formula & symmetry & functional & remark & magnetic moment per formula unit [μB] \\
\hline
AlGa3O6 & R3 & HSE06 & - & 0.00 \\
AlBe2Ge2N5 & C222_1 & r2SCAN & - & 0.00 \\
Mg5Ca2Li5C6P6 & P3m1 & r2SCAN & - & 0.00 \\
Zn2CaP2 & P-3m1 & r2SCAN+rVV10 & - & 0.00 \\
Ga4CdAs4Se & R3m & r2SCAN+rVV10 & - & 0.00 \\
Mo2Ti3Si3C & P6_3/mcm & r2SCAN & - & 0.00 \\
NiZnNa2F6 & P2_1/c & r2SCAN+U & - & 0.00 \\
AlMo2Sc2C2N & P6_3/mmc & PBEsol & - & 0.00 \\
Zn14Ni9Lu6 & Fm-3m & r2SCAN & - & 0.00 \\
NiCo3Fe4 & I4/mmm & PBEsol & another spin order may be lower & 16.72 \\
MnFeCoNi & Pmm2 & vdW-DF-cx & another spin order may be lower & 3.53 \\
calcite-type iron borate & - & r2SCAN+U & - & 0.00 \\
Sn4PdCs4 & C2/c & r2SCAN & - & 0.00 \\
GaFe6Ta & P4/mmm & TM & another spin order may be lower & 11.67 \\
Rh3CoGa2 & P-3m1 & vdW-DF2 & another spin order may be lower & 2.61 \\
PuBaBr6 & R-3 & r2SCAN+U & - & 4.0 \\